DFT results

At the r²SCAN level, Rb3Be2F8 (space group R-3m) shows a hull distance of 48 meV atom⁻¹, a crystal binding energy relative to isolated atoms of 4.34 eV/atom, a total DOS at the Fermi energy of 1.01 per eV per atom, a bare Sommerfeld coefficient of 30.8 mJ/(mol K²) and a crystallographic density D_x of 3.47 g/cc.
According to PBEsol+DMFT, the (110) surface of Co4PtNi (space group Pmm2) (4.1 Å film) has an electronic specific heat coefficient C_el/T of 134.28 mJ/(mol K²).
At the PBEsol+DMFT level, Hf2Nb2CN3 (space group P-3m1) shows an electronic specific heat coefficient C_el/T of 6.576 mJ/(mol K²).
At the PBEsol+DMFT level, a K2NiF4-type distrontium ruthenate(100) slab (Sr2RuO4) (3.8 Å thin film) shows an electronic specific heat coefficient C_el/T of 96.67 mJ/(mol K²).
According to PBEsol+DMFT, Ta3NbC2N2 (space group Pmm2) has an electronic specific heat coefficient C_el/T of 9.712 mJ/(mol K²).
According to r²SCAN, LaY3Pd4 (space group Pm) has a hull distance of 9 meV atom⁻¹, a crystal binding energy relative to isolated atoms of 4.98 eV/atom, a total DOS at the Fermi energy of 0.66 per eV per atom, a bare Sommerfeld coefficient of 12.40 mJ/(mol K²) and a crystallographic density D_x of 7.49 g/cc.
According to r²SCAN, NiAs-type aluminum arsenide (AlAs) (space group P6_3/mmc) has a lattice vibrational entropy at 50 K of 4.4 J/(mol K), a lattice vibrational entropy at 100 K of 17.8 J/(mol K), a lattice vibrational entropy at 200 K of 43.0 J/(mol K), a lattice vibrational entropy at 298 K of 60.8 J/(mol K), a lattice vibrational entropy at 600 K of 94.2 J/(mol K) and a lattice vibrational entropy at 1000 K of 119.4 J/(mol K). Measurements on AlAs (cubic, F-43m) find a standard entropy of 60.2 J/(mol K) (298 K).
At the PBEsol+DMFT level, La2Rh2Ag (space group P2/m) shows an electronic specific heat coefficient C_el/T of 6.930 mJ/(mol K²).
According to r²SCAN+rVV10, In2Te2S (space group Imm2) has a C_V,m at 50 K of 59.0 J/(mol K), a C_V,m at 100 K of 92.5 J/(mol K), a C_V,m at 200 K of 113.5 J/(mol K), a C_V,m at 298 K of 119.0 J/(mol K), a C_V,m at 600 K of 123.5 J/(mol K) and a C_V,m at 1000 K of 124.0 J/(mol K).
According to PBEsol+DMFT, Fe2Ir (space group Cmcm) (remark: not the ground state) has an electronic specific heat coefficient C_el/T of 14.466 mJ/(mol K²).
According to r²SCAN, Sc8MgZr2 (space group C2/m) has a hull distance of 58 meV atom⁻¹, a crystal binding energy relative to isolated atoms of 4.07 eV/atom, a total DOS at the Fermi energy of 1.10 per eV per atom, a bare Sommerfeld coefficient of 28.5 mJ/(mol K²) and a crystallographic density D_x of 3.49 g/cc.
According to r²SCAN+rVV10, K3LiU2Te6 (space group C2/m) has a hull distance of 8 meV atom⁻¹, a crystal binding energy relative to isolated atoms of 3.81 eV/atom, a total DOS at the Fermi energy of 0.21 per eV per atom, a bare Sommerfeld coefficient of 6.1 mJ/(mol K²), a crystallographic density D_x of 5.38 g/cc and a formation energy with SOC of -1.207 eV/atom.
At the r²SCAN level, CrRuP (space group P-62m) shows a hull distance of 50 meV atom⁻¹, a crystal binding energy relative to isolated atoms of 4.97 eV/atom, a total DOS at the Fermi energy of 0.39 per eV per atom, a bare Sommerfeld coefficient of 2.73 mJ/(mol K²) and a crystallographic density D_x of 7.69 g/cc.
At the a learned potential, harmonic, on a structure that the potential relaxed and DFT didn't level, ZnNiZrO5 (space group Pbam) shows an upper-to-lower edge frequency ratio of the lowest phonon band gap (machine-learning potential, 1 if no gap) of 1.01, a MLIP zero-point energy E_ZPE of 74.5 meV atom⁻¹ and a vibrational entropy at 298 K from a machine-learning potential of 130.4 J/(mol K).
According to r²SCAN, Cu2Zn (space group Cmcm) has a hull distance of 5 meV atom⁻¹, a crystal binding energy relative to isolated atoms of 3.17 eV/atom, a total DOS at the Fermi energy of 0.25 per eV per atom, a bare Sommerfeld coefficient of 1.80 mJ/(mol K²) and a crystallographic density D_x of 8.83 g/cc.
According to PBEsol+DMFT, the (100) surface of CaCo2B2N (space group I4/mmm) (3.4 Å film) has an electronic specific heat coefficient C_el/T of 40.434 mJ/(mol K²).
At the r²SCAN level, Sr2Pd4Zn3Sn (space group P-4m2) shows a hull distance of 72 meV atom⁻¹, a crystal binding energy relative to isolated atoms of 3.38 eV/atom, a total DOS at the Fermi energy of 0.40 per eV per atom, a bare Sommerfeld coefficient of 9.4 mJ/(mol K²), a crystallographic density D_x of 7.43 g/cc and a formation energy with SOC of -0.609 eV/atom.
According to PBEsol+DMFT, BaTiRuO6 (space group P-31m) (4.5 GPa) has an electronic specific heat coefficient C_el/T of 16.110 mJ/(mol K²).
According to r²SCAN+U, monoclinic lanthanum cobalt manganite (La2CoMnO6) has a lattice vibrational entropy at 50 K of 14 J/(mol K), a lattice vibrational entropy at 100 K of 52 J/(mol K), a lattice vibrational entropy at 200 K of 138 J/(mol K), a lattice vibrational entropy at 298 K of 211 J/(mol K), a lattice vibrational entropy at 600 K of 366 J/(mol K) and a lattice vibrational entropy at 1000 K of 488 J/(mol K).
According to self-consistent phonons (a learned potential corrected by r²SCAN+rVV10, on DFT's structure as the potential relaxed it when warm), K5(O2)Br3 (space group P4/mbm) (temperature: 300) has a lowest static phonon frequency in the supercell at 300 K (SCPH, r2SCAN-corrected potential) of 16 1/cm, a static ω of the softest cell-doubling phonon (T = 300 K, SCPH, r²SCAN-corrected ML potential) of 16 1/cm, a static ω(Γ) of the lowest optical branch at T = 300 K (SCPH, ML potential corrected to r2SCAN) of 30 1/cm, a degree of anharmonicity at 300 K with zero-point vibrations included (SCPH, ML potential corrected to r2SCAN) of 0.31, a vibrational free energy at 300 K from SCPH with an r2SCAN-corrected potential of -43.4 meV atom⁻¹ and a SCPH phonon entropy S_ph(300 K) from an ML potential with an r²SCAN correction of 411 J/(mol K).
According to r²SCAN+rVV10, Ag4CuSe4 (space group P1) has a hull distance of 83 meV atom⁻¹, a crystal binding energy relative to isolated atoms of 3.12 eV/atom, a total DOS at the Fermi energy of 0.30 per eV per atom, a bare Sommerfeld coefficient of 6.39 mJ/(mol K²) and a crystallographic density D_x of 6.82 g/cc.
At the r²SCAN level, lithium hexafluorosilicate (Li2SiF6) (space group P321) shows a lattice vibrational entropy at 50 K of 8.1 J/(mol K), a lattice vibrational entropy at 100 K of 34.2 J/(mol K), a lattice vibrational entropy at 200 K of 99.0 J/(mol K), a lattice vibrational entropy at 298 K of 158.4 J/(mol K), a lattice vibrational entropy at 600 K of 290.7 J/(mol K) and a lattice vibrational entropy at 1000 K of 399.6 J/(mol K).
At the r²SCAN+U level, Mg2NbMoO6 (space group R3) shows a C_V,m at 50 K of 15 J/(mol K), a C_V,m at 100 K of 62 J/(mol K), a C_V,m at 200 K of 145 J/(mol K), a C_V,m at 298 K of 188 J/(mol K), a C_V,m at 600 K of 231 J/(mol K) and a C_V,m at 1000 K of 242 J/(mol K).
At the r²SCAN level, CaMg3O4 (space group Pmmm) shows a lattice vibrational entropy at 50 K of 1.6 J/(mol K), a lattice vibrational entropy at 100 K of 18.4 J/(mol K), a lattice vibrational entropy at 200 K of 76.0 J/(mol K), a lattice vibrational entropy at 298 K of 132.0 J/(mol K), a lattice vibrational entropy at 600 K of 252.8 J/(mol K) and a lattice vibrational entropy at 1000 K of 351.2 J/(mol K).
At the r²SCAN level, Ca2PdZn16 (space group R3m) shows a hull distance of 9 meV atom⁻¹, a crystal binding energy relative to isolated atoms of 1.94 eV/atom, a total DOS at the Fermi energy of 0.30 per eV per atom, a bare Sommerfeld coefficient of 13.5 mJ/(mol K²) and a crystallographic density D_x of 6.83 g/cc.
According to r²SCAN, AuCu3-type ScIn3 (space group Pm-3m) has a lattice vibrational entropy at 50 K of 25.6 J/(mol K), a lattice vibrational entropy at 100 K of 70.8 J/(mol K), a lattice vibrational entropy at 200 K of 131.6 J/(mol K), a lattice vibrational entropy at 298 K of 170.0 J/(mol K), a lattice vibrational entropy at 600 K of 238.8 J/(mol K) and a lattice vibrational entropy at 1000 K of 289.6 J/(mol K).
According to PBEsol+DMFT, PtCoNi (space group P3m1) has an electronic specific heat coefficient C_el/T of 71.37 mJ/(mol K²).
At the PBEsol+DMFT level, Co3Si (space group P6_3/mmc) (uniaxial strain ε = +3% along [1-100]) shows an electronic specific heat coefficient C_el/T of 20.844 mJ/(mol K²).
According to PBEsol+DMFT, a thin (101)-oriented layer of TiHg (roughly 14 Å in thickness, outermost Hg sites occupied by Ag) has an electronic specific heat coefficient C_el/T of 12.036 mJ/(mol K²).
According to r²SCAN+rVV10, Sr3Pd3Bi4 (space group I-43d) has a hull distance of 87 meV atom⁻¹, a crystal binding energy relative to isolated atoms of 3.62 eV/atom, a total DOS at the Fermi energy of 0.72 per eV per atom, a bare Sommerfeld coefficient of 16.9 mJ/(mol K²), a crystallographic density D_x of 8.61 g/cc and a formation energy with SOC of -0.695 eV/atom.
According to PBEsol+DMFT, WV2 (space group Fd-3m) (fixed TaV2 cell) has an electronic specific heat coefficient C_el/T of 4.518 mJ/(mol K²).
At the r²SCAN level, Pt2AuB2 (space group I4/mmm) shows a hull distance of 15 meV atom⁻¹, a crystal binding energy relative to isolated atoms of 5.59 eV/atom, a total DOS at the Fermi energy of 0.22 per eV per atom, a bare Sommerfeld coefficient of 2.60 mJ/(mol K²), a crystallographic density D_x of 15.73 g/cc and a formation energy with SOC of -0.139 eV/atom.